At the r²SCAN+rVV10 level, zirconium difluoride (ZrF2) (P63/mmc) shows a computed energy gap of 1.8 eV.

According to HSE06, Zn2Ga2O5 (Imm2) has a computed energy gap of 2.8 eV.